| Formula | Symmetry | System | Theory | Remark | Result |
|---|---|---|---|---|---|
| ML molybdenum disulfide on a palladium(100) electrode | - | - | r2SCAN+rVV10 | - | unrelaxed work of separation W_sep 1.66 J/m²; interlayer distance 2.21 Å; WF of the contact 5.16 eV; vacuum level (VL) shift due to the added sheet -0.0321 eV |
| NiZrSe5 | Pmn21, orthorhombic | - | HSE06+D3 | - | ΔHf -0.9 eV/atom |
| IrCuZn2 | Pmmn, orthorhombic | - | DFT-r2SCAN | - | absorptive part of the interband relative permittivity at 3 eV 9.9; absorptive part of the interband relative permittivity at 5 eV 7.4 |
| Zr3Ru2CuIn3 | P-62m | (11-21) surface | DFT-r2SCAN | - | surface energy per unit area 1.5 J/m² |
| Mg2MnNbO6 | P1, triclinic | - | r2SCAN+U | - | ΔE_hull 48 meV/atom; crystallographic density Dx 4.58 g/cm³ |
| ZnIn2Se2S2 | P1, triclinic | holes | HSE06+SOC | - | maximum PF/τ at 300 K with a Seebeck coefficient of at least 100 μV/K in magnitude 6.0 ×10¹⁰ W/(m K² s) |
| Pd2AgAu9 | P4/mmm, tetragonal | - | DFT-r2SCAN | - | average Pd Bader charge 0.08 e; average Ag Bader charge 0.31 e; average Au Bader charge -0.05 e |
| TlGaZrCl6 | P-31c, trigonal | - | r2SCAN+rVV10 shifted to the HSE06 gap | - | static index of refraction (electronic only) 1.98; electronic dielectric constant 3.93; refractive index n (λ = 589 nm) 2.09; birefringence in the long-wavelength limit 0.121; birefringence (λ = 589 nm) 0.176; reciprocal dispersive power 11 |
| GdHBrF | R-3m, rhombohedral | - | r2SCAN+rVV10 | - | ΔE_hull 38 meV/atom; E_coh per atom 4.69 eV/atom; crystallographic density Dx 6.32 g/cm³ |
| Cs2Rb2AuBr2Cl | P2/m, monoclinic | - | vdW-DF3-opt2 | doubtful | conduction-band effective mass 0.64 m_0 |
| ZrAu3 | P63/mmc, hexagonal | - | EAM (force field) | - | volume 19 Å3/atom |
| LuWO4 | P2/c, monoclinic | - | r2SCAN+U shifted to the HSE06 gap | - | static index of refraction (electronic only) 2.24; electronic dielectric constant 5.00; refractive index n (λ = 589 nm) 2.31; birefringence in the long-wavelength limit 0.139; birefringence (λ = 589 nm) 0.131; E_onset (direct absorption, α = 1/μm) 1.92 eV |
| LaScSi | I4/mmm | - | DFT-r2SCAN | metallic, and in good metals electrons carry most of the heat | B/G 1.51; longitudinal sound velocity 5.18 km/s; transverse acoustic velocity 3.07 km/s; average sound speed v_avg 3.40 km/s; θD 343 K; minimum lattice contribution to the thermal conductivity 0.72 W/mK |
| CsSr2YBr8 | P2/m, monoclinic | - | r2SCAN+rVV10 | - | density of states effective mass for electrons 14 m_0; conduction-band effective DOS at 300 K 1.3e+21 cm⁻³; energy difference between the first and second conduction bands 0.00 eV; hole effective mass 1.8 m_0; valence-band density-of-states effective mass 3.6 m_0; Nv at 300 K 1.7e+20 cm⁻³ |
| ScHf5N3 | C2/m, monoclinic | - | DFT-r2SCAN | - | distance between the nearest hafnium and nitrogen atoms 2.21 Å; distance between the nearest scandium and nitrogen atoms 2.22 Å |
| PbZr3O4F6 | Fm-3m, cubic | - | DFT-r2SCAN | - | K0 175 GPa |